{"formula": "elemental silver (Ag)", "sg": "R-3m, No. 166", "experiment": "Ag (phase not stated): density = 10.5 g/cm³ (293 K, cubic)", "xc": "r²SCAN", "calculated density [g/cc]": 10.36, "mean distance to the closest neighbouring atom [angstrom]": 2.884, "unit-cell edge length a [angstrom]": 2.884, "c-axis lattice parameter [angstrom]": 21.60, "mean distance d_avg of the 12 nearest atoms from the Ag site [angstrom]": 2.902}
{"formula": "Li2CoGeS4", "sg": "Pc", "case": "at 300 K", "xc": "r²SCAN", "median phonon MFP for thermal transport [nm]": 100, "median vg of heat-carrying phonons [km s⁻¹]": 2.4, "median lifetime of heat-carrying phonons [ps]": 38}
{"formula": "hafnium tin selenide (HfSn2Se6)", "sg": "P-31m, No. 162", "xc": "r²SCAN+D3(BJ)", "atomic volume [Å³/atom]": 26.4}
{"formula": "half-Heusler NbIrGe", "xc": "r²SCAN + spin-orbit coupling", "remark": "The undoped crystal's own electrons and holes change the coefficient by 10 μV/K or more up to 10¹⁹ per cm³ at 900 K, and the second set's often at heavier doping and lower temperature too. Those values hang on the gap, and on giving electrons and holes the same relaxation time. HSE06 gives these bands a gap of 1.27 eV", "σ/τ at zero doping and T = 600 K [×10¹⁸ per Ω m s]": 0.0048, "σ/τ at zero doping and T = 900 K [×10¹⁸ per Ω m s]": 0.13}
{"formula": "BaSb2Cl12", "sg": "P1, No. 1", "xc": "r²SCAN+rVV10", "barium electric field gradient (Vzz) [×10²¹ V/m²]": -7.34, "EFG asymmetry (Ba)": 0.50, "size of the Ba NMR quadrupolar coupling CQ [MHz]": 41.9, "highest ν_NQR(Ba) [MHz]": 21.8}
{"formula": "MnBO3", "sg": "P-1, No. 2", "xc": "r²SCAN+U", "G [GPa]": 80.5, "modulus of elasticity [GPa]": 208, "ν": 0.29, "calculated density [g/cc]": 4.14, "hydrostatic bulk modulus [GPa]": 155, "universal elastic anisotropy (AU)": 0.73}
{"formula": "non-crystalline As29Te33Se38", "xc": "r²SCAN+rVV10", "remark": "a learned potential made the glass; this method failed its lab check; its conductivities tend to be low", "Allen–Feldman (AF) thermal conductivity at T = 300 K [W m⁻¹ K⁻¹]": 0.135, "thermal diffusivity at 300 K [mm²/s]": 0.107}
{"formula": "PdCoO2(01-15) [R-3m] grown on Ba4As2O(001) [I4/mmm]", "xc": "r²SCAN+rVV10", "remark": "this method failed a lab check: work of separation", "work of separation per unit area [J/m^2]": 2.25}